Simulation summary

Task: estimate the PET-OMat-S (machine-learned potential) result for Hf$_{5}$Zn$_{3}$ (space group #123).
Answer: cell volume 154.6 Å³ and number of atoms in the cell 8

Task: estimate the PBE+D3(BJ) result for HfTiSSe$_{3}$ (space group #6).
Answer: unit cell volume (12 atoms) 261.3 Å³

Q: What does r²SCAN give for Nb2AlB6 (space group P6/mmm)?
A: The unit cell volume (9 atoms) is 81.18 Å³.

Q: What does r²SCAN give for Ag$_{2}$InAsS$_{4}$ (space group #82)?
A: The volume of the unit cell is 392.7 Å³ and the number of atoms in the cell is 16.

Task: estimate the HSE06 result for V10Ru (space group C2/m).
Answer: volume of the unit cell (22 atoms) 285.8 Å³

Task: estimate the LDA result for NaAgTe (space group #129).
Answer: cell volume V 142.1 Å³ and number of formula units Z 2

Task: estimate the r²SCAN result for Sc$_{3}$PdGa$_{5}$ (space group #189).
Answer: cell volume V 156.2 Å³, number of formula units Z 1 and volume per atom 17.36 Å³

Q: What does HSE06 give for Hg$_{8}$Cd$_{7}$PdO$_{16}$ (space group #2)?
A: The volume of the conventional unit cell (64 atoms) is 1052 Å³.

Q: What does PBE give for Sb2STe2 (space group P21/m)?
A: The volume of the conventional unit cell (Z = 2) is 330.3 Å³.

Q: What does PBEsol give for CsRb$_{3}$K$_{2}$As$_{2}$ (space group #156)?
A: The unit cell volume (8 atoms) is 322.9 Å³ and the volume per atom is 40.36 Å³.

Q: What does r²SCAN give for Heusler TbCu2In?
A: The cell volume (16 atoms) is 286.6 Å³ and the volume per atom is 17.91 Å³.

Task: estimate the HSE06 result for Zr$_{3}$Ti$_{3}$Ge$_{2}$Si (space group #189).
Answer: unit cell volume 160.0 Å³, number of formula units Z 1 and volume per atom 17.78 Å³

Task: estimate the r²SCAN result for CdHg$_{4}$Se$_{3}$Te$_{2}$ (space group #44).
Answer: volume of the unit cell 635.7 Å³, number of formula units Z 2 and volume per atom 31.79 Å³

Task: estimate the PET-OMAD-S (machine-learned potential) result for Ir$_{6}$SnPb$_{5}$ (space group #155).
Answer: unit cell volume (hexagonal axes) 737.4 Å³, number of formula units Z 3 and volume per atom 20.48 Å³

Task: estimate the optB88-vdW result for Ru$_{2}$RhAg (space group #47).
Answer: unit cell volume (Z = 1) 59.80 Å³

Task: estimate the r²SCAN+rVV10 result for La$_{3}$LuO$_{6}$ (space group #8).
Answer: unit cell volume 307.2 Å³, number of atoms in the cell 20 and volume per atom 15.36 Å³

Task: estimate the MACE-MPA-0 (machine-learned potential) result for MgZn4S4Se (space group R3m).
Answer: unit cell volume (hexagonal axes, 30 atoms) 645.6 Å³

Q: What does PBEsol give for La$_{3}$Pd (space group #63)?
A: The conventional cell volume (16 atoms) is 468.5 Å³.

Task: estimate the r²SCAN result for Nb8CuNi3In12 (space group R-3m).
Answer: unit cell volume (hexagonal axes) 1317 Å³, number of formula units Z 3 and volume per atom 18.29 Å³

Task: estimate the PBEsol result for VO$_{2}$ (vanadium dioxide) (space group #141).
Answer: unit cell volume (Z = 4) 127.4 Å³

Q: What does AM05+SOC give for B2 AuMg (space group Pm-3m)?
A: The volume of the conventional unit cell (Z = 1) is 34.37 Å³ and the volume per atom is 17.19 Å³.

Q: What does r²SCAN give for CsBa$_{3}$V$_{7}$RuAs$_{8}$ (space group #5)?
A: The unit cell volume is 890.8 Å³ and the number of formula units Z is 2.

Q: What does r²SCAN give for TiNbSbO$_{6}$ (space group #5)?
A: The conventional cell volume (36 atoms) is 443.9 Å³.

Task: estimate the r²SCAN result for FeGa$_{3}$O$_{6}$ (space group #8).
Answer: unit-cell volume 214.4 Å³ and number of atoms in the cell 20

Task: estimate the r²SCAN result for Ba$_{3}$BiAlO$_{3}$ (space group #11).
Answer: unit cell volume 416.3 Å³ and number of atoms in the cell 16

Q: What does PBEsol give for Mn$_{2}$Al$_{3}$Si$_{2}$ (space group #8)?
A: The cell volume V is 182.8 Å³ and the number of formula units Z is 2.

Task: estimate the HSE06 result for Mn2Ag5Ga (space group P2/m).
Answer: volume of the conventional unit cell 278.6 Å³, number of formula units Z 2 and volume per atom 17.41 Å³

Task: estimate the HSE06 result for TaP (tantalum phosphide) (space group #160).
Answer: cell volume V (hexagonal axes) 189.4 Å³ and number of formula units Z 6

Task: estimate the PBEsol result for InBAsSb (space group #160).
Answer: unit cell volume (hexagonal axes) 249.1 Å³, number of atoms in the cell 12 and volume per atom 20.75 Å³

Q: What does MS1 give for WRh (space group #129)?
A: The conventional cell volume (Z = 4) is 117.4 Å³.

Q: What does PBEsol give for RbLuAsI (space group #160)?
A: The cell volume (hexagonal axes) is 394.5 Å³, the number of atoms in the cell is 12 and the volume per atom is 32.87 Å³.

Q: What does PBEsol give for CaAl$_{2}$Ge$_{2}$ (space group #164)?
A: The volume of the conventional unit cell is 105.8 Å³ and the number of formula units Z is 1.